a-Si0.57H0.35C0.08 (mass density 2.213 g cm⁻³) by r2SCAN+rVV10 (remark: a learned potential made the glass) → Young's modulus 92.710 GPa, mean coordination 4.031, mean bond length 2.285 Å, formation energy 0.153 eV/atom, pressure 6.296 GPa
amorphous Si81H19 at 2.246 g/cm³ by r2SCAN+rVV10 (remark: a learned potential made the glass) → Young's modulus 98.326 GPa, mean bond length 2.336 Å, formation energy 0.238 eV/atom, pressure 2.918 GPa